Calculated properties

1. alpha-(UO2)2(C2O4)(OH)2·2H2O, holes: r²SCAN with spin–orbit coupling 900 K Seebeck coefficient when doped to 1e+18 carriers per cubic centimeter 770 μV K⁻¹, 900 K Seebeck coefficient when doped to 1e+19 carriers per cubic centimeter 572 μV K⁻¹, 900 K Seebeck coefficient when doped to 1e+20 carriers per cubic centimeter 373 μV K⁻¹, 900 K Seebeck coefficient when doped to 1e+21 carriers per cubic centimeter 170 μV K⁻¹
2. IrPTe in P213, holes: r²SCAN with spin–orbit coupling (remark: The undoped crystal's own electrons and holes change the coefficient by 10 μV/K or more up to 10¹⁸ per cm³ at 900 K, and the second set's often at heavier doping and lower temperature too. Those values hang on the gap, and on giving electrons and holes the same relaxation time. r2SCAN usually makes a gap too narrow. HSE06 gives these bands a gap of 1.45 eV) 900 K Seebeck coefficient when doped to 1e+18 carriers per cubic centimeter 646 μV K⁻¹, 900 K Seebeck coefficient when doped to 1e+19 carriers per cubic centimeter 500 μV K⁻¹, 900 K Seebeck coefficient when doped to 1e+20 carriers per cubic centimeter 306 μV K⁻¹, 900 K Seebeck coefficient when doped to 1e+21 carriers per cubic centimeter 133 μV K⁻¹
3. monoclinic CNa2O3, holes: HSE06 with spin–orbit coupling 900 K Seebeck coefficient when doped to 1e+18 carriers per cubic centimeter 812 μV K⁻¹, 900 K Seebeck coefficient when doped to 1e+19 carriers per cubic centimeter 613 μV K⁻¹, 900 K Seebeck coefficient when doped to 1e+20 carriers per cubic centimeter 415 μV K⁻¹, 900 K Seebeck coefficient when doped to 1e+21 carriers per cubic centimeter 219 μV K⁻¹
4. BaNb2O6 in C222_1, holes: r²SCAN with spin–orbit coupling (remark: The holes are so heavy that they may hop rather than move in bands, which the calculation assumes) 900 K Seebeck coefficient when doped to 1e+18 carriers per cubic centimeter 823 μV K⁻¹, 900 K Seebeck coefficient when doped to 1e+19 carriers per cubic centimeter 624 μV K⁻¹, 900 K Seebeck coefficient when doped to 1e+20 carriers per cubic centimeter 426 μV K⁻¹, 900 K Seebeck coefficient when doped to 1e+21 carriers per cubic centimeter 229 μV K⁻¹
5. AlBaF6In in P3m1, conduction-band electrons: r²SCAN with spin–orbit coupling 900 K Seebeck coefficient when doped to 1e+18 carriers per cubic centimeter -763 μV K⁻¹, 900 K Seebeck coefficient when doped to 1e+19 carriers per cubic centimeter -565 μV K⁻¹, 900 K Seebeck coefficient when doped to 1e+20 carriers per cubic centimeter -368 μV K⁻¹, 900 K Seebeck coefficient when doped to 1e+21 carriers per cubic centimeter -181 μV K⁻¹
6. Ge2HfO6 in C2/c, holes: r²SCAN with spin–orbit coupling 900 K Seebeck coefficient when doped to 1e+18 carriers per cubic centimeter 824 μV K⁻¹, 900 K Seebeck coefficient when doped to 1e+19 carriers per cubic centimeter 626 μV K⁻¹, 900 K Seebeck coefficient when doped to 1e+20 carriers per cubic centimeter 428 μV K⁻¹, 900 K Seebeck coefficient when doped to 1e+21 carriers per cubic centimeter 234 μV K⁻¹
7. Li7VN4 in P42/nmc, electrons: r²SCAN with spin–orbit coupling 900 K Seebeck coefficient when doped to 1e+18 carriers per cubic centimeter -714 μV K⁻¹, 900 K Seebeck coefficient when doped to 1e+19 carriers per cubic centimeter -515 μV K⁻¹, 900 K Seebeck coefficient when doped to 1e+20 carriers per cubic centimeter -318 μV K⁻¹, 900 K Seebeck coefficient when doped to 1e+21 carriers per cubic centimeter -135 μV K⁻¹
8. GeO9Rb2Si3 in P6_3/m, holes: HSE06 with spin–orbit coupling 900 K Seebeck coefficient when doped to 1e+18 carriers per cubic centimeter 800 μV K⁻¹, 900 K Seebeck coefficient when doped to 1e+19 carriers per cubic centimeter 602 μV K⁻¹, 900 K Seebeck coefficient when doped to 1e+20 carriers per cubic centimeter 404 μV K⁻¹, 900 K Seebeck coefficient when doped to 1e+21 carriers per cubic centimeter 206 μV K⁻¹
9. anhydrite (CaO4S), holes: r²SCAN with spin–orbit coupling 900 K Seebeck coefficient when doped to 1e+18 carriers per cubic centimeter 860 μV K⁻¹, 900 K Seebeck coefficient when doped to 1e+19 carriers per cubic centimeter 661 μV K⁻¹, 900 K Seebeck coefficient when doped to 1e+20 carriers per cubic centimeter 463 μV K⁻¹, 900 K Seebeck coefficient when doped to 1e+21 carriers per cubic centimeter 268 μV K⁻¹
10. Ba2Se4Si in P2_1/m, conduction-band electrons: HSE06 with spin–orbit coupling 900 K Seebeck coefficient when doped to 1e+18 carriers per cubic centimeter -679 μV K⁻¹, 900 K Seebeck coefficient when doped to 1e+19 carriers per cubic centimeter -481 μV K⁻¹, 900 K Seebeck coefficient when doped to 1e+20 carriers per cubic centimeter -286 μV K⁻¹, 900 K Seebeck coefficient when doped to 1e+21 carriers per cubic centimeter -117 μV K⁻¹
11. SnBS3 in P21/c, holes: HSE06 with spin–orbit coupling 900 K Seebeck coefficient when doped to 1e+18 carriers per cubic centimeter 776 μV K⁻¹, 900 K Seebeck coefficient when doped to 1e+19 carriers per cubic centimeter 578 μV K⁻¹, 900 K Seebeck coefficient when doped to 1e+20 carriers per cubic centimeter 380 μV K⁻¹, 900 K Seebeck coefficient when doped to 1e+21 carriers per cubic centimeter 186 μV K⁻¹
12. LaSeF in P-6m2, holes: r²SCAN with spin–orbit coupling 900 K Seebeck coefficient when doped to 1e+18 carriers per cubic centimeter 685 μV K⁻¹, 900 K Seebeck coefficient when doped to 1e+19 carriers per cubic centimeter 488 μV K⁻¹, 900 K Seebeck coefficient when doped to 1e+20 carriers per cubic centimeter 296 μV K⁻¹, 900 K Seebeck coefficient when doped to 1e+21 carriers per cubic centimeter 135 μV K⁻¹
13. Al2Se4Sr in Cccm, holes: r²SCAN with spin–orbit coupling 900 K Seebeck coefficient when doped to 1e+18 carriers per cubic centimeter 742 μV K⁻¹, 900 K Seebeck coefficient when doped to 1e+19 carriers per cubic centimeter 544 μV K⁻¹, 900 K Seebeck coefficient when doped to 1e+20 carriers per cubic centimeter 346 μV K⁻¹, 900 K Seebeck coefficient when doped to 1e+21 carriers per cubic centimeter 153 μV K⁻¹
14. Cd2P2Sr in P-3m1, holes: r²SCAN with spin–orbit coupling 900 K Seebeck coefficient when doped to 1e+18 carriers per cubic centimeter 652 μV K⁻¹, 900 K Seebeck coefficient when doped to 1e+19 carriers per cubic centimeter 457 μV K⁻¹, 900 K Seebeck coefficient when doped to 1e+20 carriers per cubic centimeter 266 μV K⁻¹, 900 K Seebeck coefficient when doped to 1e+21 carriers per cubic centimeter 105 μV K⁻¹
15. AlB3O7Sr in Cmme, conduction-band electrons: HSE06 with spin–orbit coupling 900 K Seebeck coefficient when doped to 1e+18 carriers per cubic centimeter -609 μV K⁻¹, 900 K Seebeck coefficient when doped to 1e+19 carriers per cubic centimeter -411 μV K⁻¹, 900 K Seebeck coefficient when doped to 1e+20 carriers per cubic centimeter -223 μV K⁻¹, 900 K Seebeck coefficient when doped to 1e+21 carriers per cubic centimeter -84 μV K⁻¹
16. Ag3PTe4 in Pmn21, electrons: HSE06 with spin–orbit coupling 900 K Seebeck coefficient when doped to 1e+18 carriers per cubic centimeter -84 μV K⁻¹, 900 K Seebeck coefficient when doped to 1e+19 carriers per cubic centimeter -382 μV K⁻¹, 900 K Seebeck coefficient when doped to 1e+20 carriers per cubic centimeter -249 μV K⁻¹, 900 K Seebeck coefficient when doped to 1e+21 carriers per cubic centimeter -95 μV K⁻¹
17. Al3GaN4 in P-43m, holes: r²SCAN with spin–orbit coupling 900 K Seebeck coefficient when doped to 1e+18 carriers per cubic centimeter 850 μV K⁻¹, 900 K Seebeck coefficient when doped to 1e+19 carriers per cubic centimeter 651 μV K⁻¹, 900 K Seebeck coefficient when doped to 1e+20 carriers per cubic centimeter 453 μV K⁻¹, 900 K Seebeck coefficient when doped to 1e+21 carriers per cubic centimeter 257 μV K⁻¹
18. CdHgTe2 in Cm, conduction-band electrons: r²SCAN with spin–orbit coupling (remark: The undoped crystal's own electrons and holes change the coefficient by 10 μV/K or more up to 10¹⁸ per cm³ at 600 K and up to 10¹⁸ at 900 K, and the second set's often at heavier doping and lower temperature too. Those values hang on the gap, and on giving electrons and holes the same relaxation time. r2SCAN usually makes a gap too narrow. HSE06 gives these bands a gap of 0.46 eV) 900 K Seebeck coefficient when doped to 1e+18 carriers per cubic centimeter -92 μV K⁻¹, 900 K Seebeck coefficient when doped to 1e+19 carriers per cubic centimeter -106 μV K⁻¹
19. BiO6VZn2 in P-1, holes: r²SCAN with spin–orbit coupling 900 K Seebeck coefficient when doped to 1e+18 carriers per cubic centimeter 824 μV K⁻¹, 900 K Seebeck coefficient when doped to 1e+19 carriers per cubic centimeter 626 μV K⁻¹, 900 K Seebeck coefficient when doped to 1e+20 carriers per cubic centimeter 428 μV K⁻¹, 900 K Seebeck coefficient when doped to 1e+21 carriers per cubic centimeter 229 μV K⁻¹
20. CoNbSn in F-43m, holes: r²SCAN with spin–orbit coupling (remark: The undoped crystal's own electrons and holes change the coefficient by 10 μV/K or more up to 10¹⁹ per cm³ at 900 K, and the second set's often at heavier doping and lower temperature too. Those values hang on the gap, and on giving electrons and holes the same relaxation time. HSE06 gives these bands a gap of 1.41 eV) 900 K Seebeck coefficient when doped to 1e+18 carriers per cubic centimeter 442 μV K⁻¹, 900 K Seebeck coefficient when doped to 1e+19 carriers per cubic centimeter 665 μV K⁻¹, 900 K Seebeck coefficient when doped to 1e+20 carriers per cubic centimeter 478 μV K⁻¹, 900 K Seebeck coefficient when doped to 1e+21 carriers per cubic centimeter 282 μV K⁻¹
21. O6PtSr2Te in C2/m, holes: r²SCAN with spin–orbit coupling 900 K Seebeck coefficient when doped to 1e+18 carriers per cubic centimeter 798 μV K⁻¹, 900 K Seebeck coefficient when doped to 1e+19 carriers per cubic centimeter 600 μV K⁻¹, 900 K Seebeck coefficient when doped to 1e+20 carriers per cubic centimeter 401 μV K⁻¹, 900 K Seebeck coefficient when doped to 1e+21 carriers per cubic centimeter 202 μV K⁻¹
22. AgBaFSe in P4/nmm, holes: HSE06 with spin–orbit coupling 900 K Seebeck coefficient when doped to 1e+18 carriers per cubic centimeter 670 μV K⁻¹, 900 K Seebeck coefficient when doped to 1e+19 carriers per cubic centimeter 472 μV K⁻¹, 900 K Seebeck coefficient when doped to 1e+20 carriers per cubic centimeter 279 μV K⁻¹, 900 K Seebeck coefficient when doped to 1e+21 carriers per cubic centimeter 116 μV K⁻¹
23. CaAg4F6 in P1, electrons: r²SCAN with spin–orbit coupling (remark: The undoped crystal's own electrons and holes change the coefficient by 10 μV/K or more up to 10¹⁸ per cm³ at 900 K, and the second set's often at heavier doping and lower temperature too. Those values hang on the gap, and on giving electrons and holes the same relaxation time. r2SCAN usually makes a gap too narrow. HSE06 gives these bands a gap of 2.35 eV) 900 K Seebeck coefficient when doped to 1e+18 carriers per cubic centimeter -529 μV K⁻¹, 900 K Seebeck coefficient when doped to 1e+19 carriers per cubic centimeter -368 μV K⁻¹, 900 K Seebeck coefficient when doped to 1e+20 carriers per cubic centimeter -182 μV K⁻¹
24. Al2Se3TeZn in P1, holes: r²SCAN with spin–orbit coupling 900 K Seebeck coefficient when doped to 1e+18 carriers per cubic centimeter 735 μV K⁻¹, 900 K Seebeck coefficient when doped to 1e+19 carriers per cubic centimeter 537 μV K⁻¹, 900 K Seebeck coefficient when doped to 1e+20 carriers per cubic centimeter 340 μV K⁻¹, 900 K Seebeck coefficient when doped to 1e+21 carriers per cubic centimeter 151 μV K⁻¹
25. BiAlF6 in R-3, holes: r²SCAN with spin–orbit coupling (remark: The holes are so heavy that they may hop rather than move in bands, which the calculation assumes) 900 K Seebeck coefficient when doped to 1e+18 carriers per cubic centimeter 835 μV K⁻¹, 900 K Seebeck coefficient when doped to 1e+19 carriers per cubic centimeter 636 μV K⁻¹, 900 K Seebeck coefficient when doped to 1e+20 carriers per cubic centimeter 438 μV K⁻¹, 900 K Seebeck coefficient when doped to 1e+21 carriers per cubic centimeter 237 μV K⁻¹
26. Ga2STe2 in Imm2, holes: HSE06 with spin–orbit coupling 900 K Seebeck coefficient when doped to 1e+18 carriers per cubic centimeter 681 μV K⁻¹, 900 K Seebeck coefficient when doped to 1e+19 carriers per cubic centimeter 484 μV K⁻¹, 900 K Seebeck coefficient when doped to 1e+20 carriers per cubic centimeter 295 μV K⁻¹, 900 K Seebeck coefficient when doped to 1e+21 carriers per cubic centimeter 141 μV K⁻¹
27. Sr2AlO3F in P4/nmm, electrons: r²SCAN with spin–orbit coupling 900 K Seebeck coefficient when doped to 1e+18 carriers per cubic centimeter -588 μV K⁻¹, 900 K Seebeck coefficient when doped to 1e+19 carriers per cubic centimeter -391 μV K⁻¹, 900 K Seebeck coefficient when doped to 1e+20 carriers per cubic centimeter -208 μV K⁻¹, 900 K Seebeck coefficient when doped to 1e+21 carriers per cubic centimeter -70 μV K⁻¹
28. skippenite (Bi2Se2Te), conduction-band electrons: r²SCAN with spin–orbit coupling (remark: The undoped crystal's own electrons and holes change the coefficient by 10 μV/K or more up to 10¹⁸ per cm³ at 300 K, up to 10¹⁹ at 600 K and up to 10²⁰ at 900 K, and the second set's often at heavier doping and lower temperature too. Those values hang on the gap, and on giving electrons and holes the same relaxation time. r2SCAN usually makes a gap too narrow. HSE06 gives these bands a gap of 0.19 eV) 900 K Seebeck coefficient when doped to 1e+20 carriers per cubic centimeter -117 μV K⁻¹